Calculated properties

r²SCAN+U and HSE06 predicts that orthorhombic MnVF$_4$ in Cmmm, No. 65 has a static dielectric constant of 5.5.
r²SCAN+U predicts that MgW4O12 in P1 has a mean Bader basin volume (Mg) of 4.9 Å³, a mean Bader basin volume (W) of 9.2 Å³ and a mean Bader basin volume (O) of 13.7 Å³.
DFT-PBEsol gives monoclinic Pt$_2$Fe$_5$Pd$_3$ in P2/m, No. 10 (with the lattice vectors of Mn$_2$Fe$_5$Pd$_3$) a calculated band gap of 0.00 eV.
DFT (r2SCAN) gives orthorhombic SrPd$_4$As$_2$ in Cmmm, No. 65 an elastic constant (C11) of 158 GPa, an elastic constant (C12) of 68.8 GPa, an elastic constant (C13) of 21.5 GPa, an elastic constant (C22) of 113 GPa, an elastic constant (C23) of 73.0 GPa and an elastic constant (C33) of 148 GPa.